Simulation summary

formula; symmetry; functional; result
C8H14INO2Si; P21, #4; r²SCAN+rVV10; "electron density of states mass 9.6 m_e; effective density of conduction states at 300 K 7.5e+20 per cm³; distance to the next conduction band 0.00 eV; hole mass 4.1 m_e; hole density of states mass 9.8 m_e; effective density of valence states at 300 K 7.8e+20 per cm³"
Co3C2O10Se2; C2/m, #12; r²SCAN+U; "electron density of states mass 3.7 m_e; effective density of conduction states at 300 K 1.8e+20 per cm³; distance to the next conduction band of its spin 0.02 eV; hole mass 6.8 m_e; hole density of states mass 5.8 m_e; effective density of valence states at 300 K 3.5e+20 per cm³"
PdK2RbF5; P4/mbm, #127; DFT (r2SCAN); "electron density of states mass 31 m_e; effective density of conduction states at 300 K 4.3e+21 per cm³; distance to the next conduction band 0.00 eV; hole mass 26 m_e; hole density of states mass 29 m_e; effective density of valence states at 300 K 4e+21 per cm³"
K3Rb2IO6; C2/m, #12; DFT (r2SCAN); "electron density of states mass 0.50 m_e; effective density of conduction states at 300 K 9e+18 per cm³; distance to the next conduction band 3.09 eV; hole mass 11 m_e; hole density of states mass 16 m_e; effective density of valence states at 300 K 1.6e+21 per cm³"
Sc2Co2Ca5O12; C2, #5; r²SCAN+U; "electron density of states mass 18 m_e; effective density of conduction states at 300 K 1.9e+21 per cm³; distance to the next conduction band of its spin 0.00 eV; hole mass 7.3 m_e; hole density of states mass 7.1 m_e; effective density of valence states at 300 K 4.8e+20 per cm³"
Ag6Cl5F; C2/m, #12; DFT (r2SCAN); "electron density of states mass 0.30 m_e; effective density of conduction states at 300 K 4.2e+18 per cm³; distance to the next conduction band 3.41 eV; hole mass 1.3 m_e; hole density of states mass 4.4 m_e; effective density of valence states at 300 K 2.3e+20 per cm³"
Pa2N3Cl; C2/m, #12; r²SCAN+rVV10; "electron density of states mass 7.2 m_e; effective density of conduction states at 300 K 4.8e+20 per cm³; distance to the next conduction band 0.01 eV; hole mass 3.1 m_e; hole density of states mass 6.3 m_e; effective density of valence states at 300 K 4e+20 per cm³"
Cr2ScRb3Se6; C2/m, #12; r²SCAN+rVV10; "electron density of states mass 2.6 m_e; effective density of conduction states at 300 K 1.1e+20 per cm³; distance to the next conduction band of its spin 0.08 eV; distance to the conduction bottom of the other spin 0.40 eV; hole mass 1.3 m_e; hole density of states mass 1.5 m_e"
PrHBrCl; R3m; r²SCAN+rVV10; "electron density of states mass 3.3 m_e; effective density of conduction states at 300 K 1.5e+20 per cm³; distance to the next conduction band 0.00 eV; hole mass 1.7 m_e; hole density of states mass 1.9 m_e; effective density of valence states at 300 K 6.7e+19 per cm³"
MgMo2O7; P21; DFT (r2SCAN); "electron density of states mass 8.8 m_e; effective density of conduction states at 300 K 6.6e+20 per cm³; distance to the next conduction band 0.00 eV; hole mass 41 m_e; hole density of states mass 31 m_e; effective density of valence states at 300 K 4.2e+21 per cm³"
RhSr3KO6; R-3c, #167; DFT (r2SCAN); "electron density of states mass 11 m_e; effective density of conduction states at 300 K 9.7e+20 per cm³; distance to the next conduction band of its spin 0.00 eV; hole mass 5.1 m_e; hole density of states mass 7.7 m_e; effective density of valence states at 300 K 5.4e+20 per cm³"
C10H14CoN4O8; P-1, #2; r²SCAN+rVV10; "electron density of states mass 3.0 m_e; effective density of conduction states at 300 K 1.3e+20 per cm³; distance to the next conduction band of its spin 0.15 eV; distance to the conduction bottom of the other spin 0.01 eV; hole mass 40 m_e; hole density of states mass 9.1 m_e"
AgPN2; I-42d, #122; DFT (r2SCAN); "electron density of states mass 0.48 m_e; effective density of conduction states at 300 K 8.3e+18 per cm³; distance to the next conduction band 1.25 eV; hole mass 1.6 m_e; hole density of states mass 3.9 m_e; effective density of valence states at 300 K 1.9e+20 per cm³"
FrCmO2; P63/mmc, #194; DFT (r2SCAN); "electron density of states mass 1.1 m_e; effective density of conduction states at 300 K 2.7e+19 per cm³; distance to the next conduction band of its spin 0.00 eV; hole mass 9.0 m_e; hole density of states mass 12 m_e; effective density of valence states at 300 K 1.1e+21 per cm³"
CuBi5S8; C2, #5; DFT (r2SCAN); "electron density of states mass 0.48 m_e; effective density of conduction states at 300 K 8.3e+18 per cm³; distance to the next conduction band 0.63 eV; hole mass 0.73 m_e; hole density of states mass 1.4 m_e; effective density of valence states at 300 K 4.1e+19 per cm³"
HgAg2SiTeSe3; Cm, #8; r²SCAN+rVV10; "electron density of states mass 0.11 m_e; effective density of conduction states at 300 K 9.4e+17 per cm³; distance to the next conduction band 1.70 eV; hole mass 0.79 m_e; hole density of states mass 1.8 m_e; effective density of valence states at 300 K 6.1e+19 per cm³"
Cd2AsCl; Pmma, #51; r²SCAN+rVV10; "electron density of states mass 0.17 m_e; effective density of conduction states at 300 K 1.8e+18 per cm³; distance to the next conduction band 1.29 eV; hole mass 0.58 m_e; hole density of states mass 1.0 m_e; effective density of valence states at 300 K 2.7e+19 per cm³"